Simulation summary

[r2SCAN] BiPd2Ca2 (C2/c): unit cell volume = 467.8 Å³, number of formula units Z = 4
[r2SCAN] YAu2Zn4 (P42/mnm): volume of the unit cell = 246.3 Å³, number of atoms in the cell = 14, volume per atom = 17.59 Å³
[optB88-vdW] In3Pd2 (P-3m1): unit cell volume (5 atoms) = 103.2 Å³, volume per atom = 20.64 Å³
[r2SCAN+rVV10] WTe2 (R-3m): cell volume V (hexagonal axes) = 469.3 Å³, number of formula units Z = 6
[PBE+U] FeLi4F7 (F-43m): unit cell volume = 590.9 Å³, number of formula units Z = 4
[PBEsol] InI2 (Pnna): conventional cell volume (24 atoms) = 987.2 Å³
[HSE06+D3] PtPS (Pbcn): volume of the unit cell (Z = 8) = 422.2 Å³
[PET-OMat-S (machine-learned potential)] ZrSe (P63/mmc): unit cell volume = 79.89 Å³, number of atoms in the cell = 4
[r2SCAN] AlTlPAs (I41md): conventional cell volume = 332.9 Å³, number of formula units Z = 4, volume per atom = 20.80 Å³
[r2SCAN+D3(BJ)] C9H7N3 (P-1): conventional cell volume (38 atoms) = 388.4 Å³
[HSE06] LaMg4Ba (F-43m): cell volume (24 atoms) = 746.6 Å³
[r2SCAN] MgY3La2 (P-1): unit cell volume = 395.9 Å³, number of formula units Z = 2, volume per atom = 32.99 Å³
[PBE+U] Co4ZnMnO8 (F-43m): unit cell volume = 553.3 Å³, number of formula units Z = 4
[PBE+U] NiCuK4F8 (P4/mmm): unit cell volume = 221.6 Å³, number of atoms in the cell = 14
[MACE-MPA-0+D3(BJ) (machine-learned potential)] Sc2Se3 (R-3m): volume of the conventional unit cell (hexagonal axes, 15 atoms) = 345.2 Å³, volume per atom = 23.02 Å³
[PET-OMat-S+D3(BJ) (machine-learned potential)] VY2AsO8 (I-4m2): volume of the unit cell = 321.3 Å³, number of atoms in the cell = 24
[SevenNet-0 (machine-learned potential)] Mo2W3C5 (Cm): cell volume = 210.7 Å³, number of atoms in the cell = 20, volume per atom = 10.53 Å³
[r2SCAN] GaCu2AuTe4 (Fmm2): unit-cell volume (32 atoms) = 873.3 Å³
[r2SCAN+rVV10] CoFePBr (Pmm2): unit-cell volume = 68.82 Å³, number of formula units Z = 1, volume per atom = 17.20 Å³
[HSE06] MgKRbH4 (I4mm): unit cell volume = 233.4 Å³, number of atoms in the cell = 14
[r2SCAN] Zn5Pd (P-62m): cell volume = 83.52 Å³, number of formula units Z = 1
[SevenNet-0 (machine-learned potential)] TiSiC2 (R3m) (remark: doubtful: it relaxed to a cell whose proportions differ from the given one's by over 8%): conventional cell volume (hexagonal axes, 12 atoms) = 139.3 Å³
[r2SCAN+rVV10] Mg5Pd5Sb (Pmm2): unit cell volume = 188.2 Å³, number of formula units Z = 1
[r2SCAN] GaAlBa (P-6m2): unit-cell volume = 89.93 Å³, number of atoms in the cell = 3
[r2SCAN] SnGaCu (R-3m): volume of the unit cell (hexagonal axes, 18 atoms) = 341.4 Å³, volume per atom = 18.97 Å³
[PBE] Hf3N4 (P-43m): conventional cell volume (7 atoms) = 117.3 Å³
[r2SCAN] Ge2SnS2Te (I4/mmm): unit cell volume (12 atoms) = 298.1 Å³
[GFN1-xTB (tight binding)] Pd: conventional cell volume (4 atoms) = 63.21 Å³
[PBE] LiSiON (Pca21): unit cell volume = 160.8 Å³, number of formula units Z = 4
[vdW-DF3-opt2] Os2Si3 (Pbcn): cell volume V = 565.6 Å³, number of formula units Z = 8, volume per atom = 14.14 Å³
[r2SCAN] Fe8Mn (I4/mmm): conventional cell volume = 213.8 Å³, number of formula units Z = 2
[SOGGA11] Ir2HfSc (Fm-3m): conventional cell volume (16 atoms) = 279.1 Å³